Simulation summary

1. Na₃Tl₃NiBr₈ (R3̄m): r²SCAN+U+rVV10 Ni-site Vzz -0.164 ×10²¹ V/m², Ni quadrupolar asymmetry parameter ηQ 0.05, Ni NQCC (absolute value) 0.642 MHz, highest NQR transition frequency for Ni 0.321 MHz
2. BaSr7Mn2Ti6O24 (Amm2): r²SCAN+U Ba-site Vzz 0.54 ×10²¹ V/m², Ba quadrupolar asymmetry parameter ηQ 0.50, Ba NQCC (absolute value) 3.08 MHz, highest NQR transition frequency for Ba 1.61 MHz, Mn-site Vzz 3.74 ×10²¹ V/m², Mn quadrupolar asymmetry parameter ηQ 0.03